First-principles data

We ran r²SCAN on Ga4GeO7 (Pmn21) and found that its cell volume V (Z = 2) is 345.4 Å³.
We ran PBE on CoNiAl2 (I4/mmm, #139) and found that its cell volume V (Z = 4) is 190.6 Å³.
When RuB2-type osmium diboride is calculated with AM05, the cell volume V is 54.00 Å³, the number of atoms in the cell is 6 and the volume per atom is 9.000 Å³.
We ran r²SCAN on double perovskite strontium yttrium tantalate and found that its cell volume V is 281.8 Å³ and its number of formula units Z is 2.
When TaV2 Laves phase (Fd-3m, #227) is calculated with r²SCAN+SOC, the cell volume V is 357.1 Å³, the number of formula units Z is 8 and the volume per atom is 14.88 Å³.
When Hg3Sb2Br2 (P-1, #2) is calculated with rVV10, the cell volume V (7 atoms) is 247.9 Å³.
When NaGaSe2 (I-42d, #122) is calculated with r²SCAN+rVV10, the cell volume V (16 atoms) is 412.2 Å³.
When BaPb2HgF8 (Pmmm) is calculated with r²SCAN, the cell volume V is 205.0 Å³ and the number of formula units Z is 1.